r2SCAN with HSE06 band edges gives antisite tellurium on the zinc sublattice in monoclinic Zn<sub>2</sub>MoO<sub>4</sub>(TeO<sub>3</sub>) (P2<sub>1</sub>, #4) (site 2a at 0.02 0 0.26) (remark: further charges may be stable) a number of unpaired electrons in the +4 charge state of 0.00, a number of unpaired electrons in the +2 charge state of 0.00, a number of unpaired electrons in the 0 charge state of 0.00, a number of unpaired electrons in the -1 charge state of 1 and a number of unpaired electrons in the -2 charge state of 0.00. r2SCAN+rVV10 with HSE06 band edges predicts that HfNI on In2Se3-tet (remark: this method failed a lab check: barrier for holes) has a hole barrier from the bottom layer into the top layer of -0.248 eV. r²SCAN predicts that tetragonal Mg<sub>3</sub>Au<sub>4</sub> (I4/mmm, #139) has an ε″ (interband, 3 eV) of 3.5 and an ε″ (interband, 5 eV) of 4.0. r²SCAN gives tetragonal YPd<sub>2</sub>Al<sub>2</sub> (I4/mmm, #139) an average volume per atom of 19 Å³ per atom.